r²SCAN predicts that Y4Ni10Ga21 [C2/m] has a shear modulus of 65.2 GPa, a Young's modulus of 165 GPa, a Poisson ratio of 0.27, a density of 7.56 g/cm³, a hydrostatic bulk modulus of 117 GPa and a universal anisotropy index of 0.22.
r2SCAN+rVV10 predicts that C6H12N2O4Pd [P-1] has a shear modulus of 6.9 GPa, a Young's modulus of 18.4 GPa, a Poisson ratio of 0.33, a density of 2.27 g/cm³, a hydrostatic bulk modulus of 17.0 GPa and a universal anisotropy index of 3.4.
r²SCAN predicts that La2YCu [P4mm] has a shear modulus of 23.6 GPa, a Young's modulus of 58.9 GPa, a Poisson ratio of 0.25, a density of 6.10 g/cm³, a hydrostatic bulk modulus of 39.1 GPa and a universal anisotropy index of 0.19.
r²SCAN gives TiTaGaC [P-6m2] a shear modulus of 124 GPa, a Young's modulus of 303 GPa, a Poisson ratio of 0.22, a density of 9.33 g/cm³, a hydrostatic bulk modulus of 183 GPa and a universal anisotropy index of 0.07.
r²SCAN gives SrPd2As2 [P4/nmm] a shear modulus of 30.2 GPa, a Young's modulus of 82.0 GPa, a Poisson ratio of 0.36, a density of 7.48 g/cm³, a hydrostatic bulk modulus of 95.5 GPa and a universal anisotropy index of 0.16.
r²SCAN predicts that BaCaAu2In [I-4m2] has a shear modulus of 15.5 GPa, a Young's modulus of 41.9 GPa, a Poisson ratio of 0.36, a density of 8.12 g/cm³, a hydrostatic bulk modulus of 48.9 GPa and a universal anisotropy index of 0.51.
r2SCAN+rVV10 predicts that Bi3ScS6 [P21/m] has a shear modulus of 11.6 GPa, a Young's modulus of 32.1 GPa, a Poisson ratio of 0.38, a density of 5.95 g/cm³, a hydrostatic bulk modulus of 45.3 GPa and a universal anisotropy index of 6.4.
r²SCAN gives MgGa2Al [Pnma] a shear modulus of 26.4 GPa, a Young's modulus of 69.9 GPa, a Poisson ratio of 0.32, a density of 4.39 g/cm³, a hydrostatic bulk modulus of 65.0 GPa and a universal anisotropy index of 0.67.